At the DFT (LDA) level, Au2Pb [Fd-3m] shows a volume of the conventional unit cell of 494.4 Å³, a number of atoms in the cell of 24 and a volume per atom of 20.60 Å³. According to DFT-PBEsol, LuCu3P2 [P-3m1] has a unit cell volume of 84.13 Å³ and a number of atoms in the cell of 6. According to DFT-r2SCAN, W5Mo3 [P4/mmm] has a cell volume of 126.4 Å³, a number of formula units Z of 1 and a volume per atom of 15.80 Å³. According to PET-OMat-S (machine-learned potential), cubic perovskite BaMoO3 [Pm-3m] has a unit cell volume (5 atoms) of 70.76 Å³. At the r2SCAN+rVV10 level, RbCdSb [P4/nmm] shows a cell volume of 201.3 Å³ and a number of atoms in the cell of 6. At the DFT-r2SCAN level, ordered FeSi1.5Ge2.5As1.5P2.5 [P1, #1] shows a cell volume V of 314.9 Å³ and a number of atoms in the cell of 18. According to DFT-r2SCAN, RbCrTi4O10 [Cm, #8] has a volume of the unit cell of 409.9 Å³ and a number of atoms in the cell of 32. At the DFT-PBEsol level, LaIrIn2 [Cmcm, #63] shows a cell volume V of 362.7 Å³, a number of formula units Z of 4 and a volume per atom of 22.67 Å³.